Q: What does Boltzmann transport at a constant relaxation time (r²SCAN's bands fitted to HSE06's, with spin-orbit coupling) give for ZnPo [F-43m]?
A: The p-type PF_max (300 K, τ = 10 fs) is 3.6 μW/(cm K²), the p-type PF_max (best axis, 300 K, τ = 10 fs) is 3.6 μW/(cm K²), the undoped Seebeck coefficient at room temperature is -69 uV/K, the conductivity effective mass at a hole concentration of 10²⁰ cm⁻³ and 300 K is 0.45 m0, the CRTA Seebeck coefficient α at a p-type carrier density of 10²⁰ cm⁻³ and 300 K is 73 uV/K and the thermoelectric power factor (PF) anisotropy ratio, best/worst axis, with hole doping optimised for the best axis (T = 300 K) is 1.0.